At the Boltzmann equation in r2SCAN+rVV10 level, Cd1 Ge2 P4 Zn1 [I-4] (temperature: 300) shows an average κ_lat (r2SCAN+vdW, 300 K) of 20.2 W m-1 K-1, a 300 K lattice thermal conductivity (LTC) in the lowest-κ direction from r2SCAN Boltzmann transport calculations of 19.59 W m-1 K-1, a ratio of largest to smallest principal lattice thermal conductivity at 300 K from the phonon Boltzmann equation at the r²SCAN level of 1.05, a r2SCAN Boltzmann-equation mean phonon linewidth relative to frequency at 300 K of 0.63 % and a coherence fraction κ_C/(κ_P + κ_C) at 300 K from r2SCAN BTE calculations of 0.39 %.